CrO<sub>7</sub>P<sub>2</sub>Ra (#2) by r2SCAN+U => field gradient Vzz (Ra) -19.0 ×10²¹ V/m², field gradient's asymmetry (Ra) 0.59, field gradient Vzz (Cr) -1.55 ×10²¹ V/m², field gradient's asymmetry (Cr) 0.79, quadrupole coupling size (Cr) 5.61 MHz, highest NQR line (Cr) 3.09 MHz